First-principles data

NiBaO3 (#186) was studied in HSE06+BSE, where its lowest bright exciton energy equals 2.683 eV.